Calculated properties

Task: estimate the DFT-PBEsol result for VMo₄Sn intermetallic (Cmmm) (at p = 1.5 GPa).
Answer: calculated electronic band gap 0.0 eV

Task: estimate the DFT-r2SCAN result for La2Ni3Zn2 (C2/m).
Answer: calculated electronic band gap 0.0 eV

Task: estimate the DFT-r2SCAN result for CaNiRhP₂ (calcium nickel rhodium phosphide) (I4/mmm).
Answer: calculated electronic band gap 0.0 eV

Task: estimate the DFT-HSE06 result for GdBiF6 (Amm2).
Answer: calculated electronic band gap 6.4 eV

Q: What does HISS give for SrOBr (C2/m) (at p = 6 GPa)?
A: The calculated electronic band gap is 5.4 eV.

Task: estimate the RS-DDH result for CsAuCdSe₂ (cesium gold cadmium selenide) (Cmme) (under biaxial strain of -1.5% in the (001) plane).
Answer: calculated electronic band gap 3.0 eV

Q: What does r2SCAN+rVV10 give for NpCs₂O₂S₂ (C2/m)?
A: The calculated electronic band gap is 1.2 eV.

Task: estimate the MS1 result for a (0001)-oriented film of Sc₃Rh₂ intermetallic (approx. thickness 11 Å, Zr instead of the outermost Sc).
Answer: calculated electronic band gap 0.0 eV

Q: What does SCAN+rVV10 give for AlTi₂N MAX phase?
A: The calculated electronic band gap is 0.0 eV.
Experimentally, it has a band gap of 0 eV (MAX phase, a metal, no gap).

Task: estimate the DFT-HSE06 result for K₃Np₂PuSe₆ (potassium neptunium plutonium selenide) (C2/m).
Answer: calculated electronic band gap 1.7 eV

Task: estimate the DFT-HSE06 result for Am2Ta2O7 (Fd-3m).
Answer: calculated electronic band gap 0.0 eV

Q: What does HISS give for Fr₂PdPtO₄ (francium palladium platinum oxide) (Amm2) (remark: doubtful)?
A: The calculated electronic band gap is 0.5 eV.

Q: What does DFT-HSE06 give for Li4Br3Cl (Pmn21)?
A: The calculated electronic band gap is 6.3 eV.

Task: estimate the DFT-HSE06 result for MnCuTeS (R3m).
Answer: calculated electronic band gap 0.0 eV

Task: estimate the DFT-r2SCAN result for Cd4BeO5 (P-421m).
Answer: calculated electronic band gap 0.0 eV

Task: estimate the DFT-HSE06 result for Ba₃LaInS₆ (barium lanthanum indium sulfide) (R-3c).
Answer: calculated electronic band gap 3.3 eV

Q: What does HSE12 give for Ag₆Cu intermetallic (R-3)?
A: The calculated electronic band gap is 0.0 eV.

Q: What does TASK give for B₆As₅Sb (Pm) (under biaxial strain of -1% in the (100) plane)?
A: The calculated electronic band gap is 1.1 eV.

Task: estimate the N12-SX result for MgTlAs (magnesium thallium arsenide) (P4/nmm) (in the unit cell of MgTlSb).
Answer: calculated electronic band gap 0.2 eV

Q: What does DFT-HSE06 give for C₈H₁₂Br₂N₅ORe (P-1)?
A: The calculated electronic band gap is 3.1 eV.

Task: estimate the DFT-r2SCAN result for V₄WRu intermetallic (Cmmm).
Answer: calculated electronic band gap 0.0 eV

Task: estimate the DFT-HSE06 result for Mn3ICl7 (Cm).
Answer: calculated electronic band gap 0.0 eV

Q: What does BEEF-vdW give for Ba3BiAs4 (Immm) (+2.25% uniaxial strain along [001])?
A: The calculated electronic band gap is 0.0 eV.

Task: estimate the DFT-r2SCAN result for Sr₂PdZn₂ intermetallic (C2/m).
Answer: calculated electronic band gap 0.0 eV

Task: estimate the DFT-HSE06 result for YKP₄O₁₂ (P2₁).
Answer: calculated electronic band gap 7.4 eV

Task: estimate the DFT-HSE06 result for Fe2Si (P4/mmm).
Answer: calculated electronic band gap 0.0 eV

Q: What does DFT-HSE06 give for langbeinite-type W₃Mg₂Cs₂O₁₂?
A: The calculated electronic band gap is 6.4 eV.

Task: estimate the evGW0@r2SCAN result for PbGaIO₆ (P312) (under biaxial strain of -0.5% in the (0001) plane).
Answer: calculated electronic band gap 4.4 eV

Q: What does DFT-HSE06 give for C₅H₉ErN₂O₈ (C222₁) (remark: 4f levels left out)?
A: The calculated electronic band gap is 6.3 eV.

Q: What does DFT-HSE06 give for AgGa3As2Se2 (P-4m2)?
A: The calculated electronic band gap is 1.0 eV.

Task: estimate the r2SCAN+rVV10 result for Ca₅P₃ (calcium phosphide) (Pnma).
Answer: calculated electronic band gap 0.6 eV

Q: What does DFT-HSE06 give for PbAs₂Se₄ (R-3m)?
A: The calculated electronic band gap is 0.8 eV.